DFT results

crystal  symmetry  system  theory  remark  result  measured
Sr2RuPt3Ge4  P-4m2, no. 115  -  r2SCAN  -  atomic volume 19.3 Å3/atom  -
1T-platinum ditelluride  -  -1% uniaxial strain parallel to [11-20]  HSE06  -  softest optical mode frequency at q = 0 (negative if unstable) 115.9 1/cm  -
CsAsOF4  P2_1/c, no. 14  -  r2SCAN  -  C44 10.7 GPa; C55 8.9 GPa; C66 12.4 GPa; C15 2.4 GPa; C25 -1.7 GPa; C35 6.4 GPa  -
Hg2Ge2AsP3  C2  -  r2SCAN  may be too low, without LO-TO splitting  upper limit of the phonon spectrum 372 1/cm  -
Cs2NaSbBr6  Fm-3m, no. 225  -  r2SCAN+rVV10  -  ΔE_hull 15 meV per atom; cohesion energy 2.93 eV per atom; density 4.16 g/cm³; formation energy E_f calculated with spin–orbit coupling (SOC) -1.489 eV per atom  -
LiYMo3O8  P3m1, no. 156  -  r2SCAN+U  -  elastic shear modulus 47.4 GPa; Young's modulus 127 GPa; Poisson's ratio 0.33; density 5.31 g/cm³; bulk modulus under hydrostatic loading 127 GPa; elastic anisotropy index Aᵁ 0.22  density 5.72 g/cm³ (powder)
lithium dihydrogen arsenate (LiH2AsO4)  Pna2_1, no. 33  -  r2SCAN  -  ε_s 5.1  -
C24H32N2O4  P-1  -  r2SCAN+rVV10 shifted to the HSE06 gap  -  n (λ = 589 nm, E at 30° to a) 1.71; refractive index for 589 nm light polarised at an angle of 20° to the b-axis 1.80; index of refraction at 589 nm for light polarized 39° from the c-axis 3.11  -
Cs2Zn2O3  C2/m  -  r2SCAN  -  electron eff. mass (16° off the (100) normal) 0.29 mₑ; electron effective mass m_e* along the b direction 0.30 mₑ; effective mass of electrons at an angle of 16° to the crystallographic c axis 0.52 mₑ  -
Cu6Zn2Al  C2/m, no. 12  -  r2SCAN  -  product of resistivity and electron mean free path along the least favourable axis 9.30 ×10⁻¹⁶ Ω m²  -
Cu3GaTe4  Pmn2_1, no. 31  -  r2SCAN  -  current spin polarisation (positive for majority spin) 0.00 %; smallest principal plasma frequency 2.78 eV; largest plasma energy ħω_p along any direction 3.24 eV; electron mean free path–resistivity product λρ_0 22.7 10⁻¹⁶ Ω m²; ρλ figure of merit along the optimum axis 19.9 10⁻¹⁶ Ω m²; ρ × λ (worst-case axis) 28.5 10⁻¹⁶ Ω m²  -
AgBiMoO5  C2/c, no. 15  -  r2SCAN shifted to the HSE06 gap  -  calculated offset of the absorption onset above the band gap 0.12 eV; photon energy hν at the 10 per micron onset of direct absorption 3.33 eV; linear absorption coefficient (direct transitions, 589 nm) 6.2 per μm; ideal solar conversion efficiency of a 0.5 micron thick PV cell without phonon-assisted absorption 26.5 %  -
VRh3Ga2  P4/mmm, no. 123  -  r2SCAN  -  product of resistivity and electron mean free path along the least favourable axis 20.6 ×10⁻¹⁶ Ω m²  -
C10H9Cl2NO3  P-1, no. 2  -  r2SCAN+rVV10  -  occupation n_2p per C atom 2.6; band center ε_2p − E_VBM of occupied C states -4.93 eV; occupation n_1s per H atom 0.6; band center ε_1s − E_VBM of occupied H states -5.66 eV; occupation n_2p per O atom 4.6; band center ε_2p − E_VBM of occupied O states -3.68 eV  -
Ba8Pd5Pt  I-4, no. 82  -  r2SCAN  -  product of resistivity and electron mean free path along the least favourable axis 55.3 ×10⁻¹⁶ Ω m²  -
Tl3CeSb3Se8  R-3m, no. 166  -  r2SCAN+rVV10  -  ΔE_hull 37 meV per atom; cohesion energy 3.42 eV per atom; density 6.48 g/cm³; formation energy E_f calculated with spin–orbit coupling (SOC) -0.627 eV per atom  -